Formula, Symmetry, Method, Magnetic moment [μB/atom]
PuPd3B2, "P6/mmm, No. 191", PBE, 0.96